Within MACE-MPA-0 (machine-learned potential), Sn4C9Si3 in P3m1 is found to have a cell volume (Z = 1) of 214.3 Å³ and a volume per atom of 13.39 Å³.
Fe6GaSi in P-6m2 was studied in SevenNet-l3i5 (machine-learned potential), where its cell volume (8 atoms) equals 93.06 Å³.
Within hybrid DFT (HSE06), Li$_2$HgSiTe$_4$ in I$\bar{4}$2m, no. 121 is found to have a cell volume of 485.6 Å³, a number of atoms in the cell of 16 and a volume per atom of 30.35 Å³.
Within r²SCAN+D3(BJ), ScSb$_3$Se$_4$TeS in Pm, no. 6 is found to have a cell volume of 273.3 Å³ and a number of atoms in the cell of 10.
Within rVV10, TiPt$_2$Se$_6$ in P$\bar{3}$m1, no. 164 is found to have a cell volume of 201.2 Å³ and a number of formula units Z of 1.
Within hybrid DFT (HSE06), Nb$_2$TaW$_6$ in C2/m, no. 12 is found to have a cell volume (Z = 2) of 294.5 Å³.
tetragonal SrMoO$_4$ was studied in r²SCAN+rVV10, where its cell volume (24 atoms) equals 344.9 Å³.
MgSn2Bi2 in R-3m was studied in OFR2, where its cell volume (hexagonal axes) equals 436.9 Å³, its number of atoms in the cell equals 15 and its volume per atom equals 29.13 Å³.
Within r²SCAN+SOC, LaAuAl$_5$ in P4/mmm, no. 123 is found to have a cell volume of 140.2 Å³ and a number of atoms in the cell of 7.
Ni$_7$PtGeSi$_3$ in Pm, no. 6 was studied in PET-OMat-S (machine-learned potential), where its cell volume (12 atoms) equals 141.4 Å³.
SiO2 in C2221 was studied in non-SCC DFTB (tight binding), where its cell volume (Z = 8) equals 333.8 Å³.
BaFe3PtSb12 in R-3 was studied in DFT (r2SCAN), where its cell volume (hexagonal axes, 51 atoms) equals 1186 Å³ and its volume per atom equals 23.25 Å³.
Within DFT (r2SCAN), Sr2Ni2Ge in C2/c is found to have a cell volume of 438.4 Å³ and a number of atoms in the cell of 20.
GaAl$_3$N$_2$As$_2$ in Cmm2, no. 35 was studied in hybrid DFT (HSE06), where its cell volume equals 253.2 Å³ and its number of formula units Z equals 2.
AgPd$_2$Al$_5$O$_{10}$H$_2$ in R$\bar{3}$m, no. 166 was studied in DFT (r2SCAN), where its cell volume (hexagonal axes, 60 atoms) equals 563.4 Å³.
TaNb2N3 in P-62m was studied in PET-OMat-S (machine-learned potential), where its cell volume equals 130.4 Å³ and its number of atoms in the cell equals 12.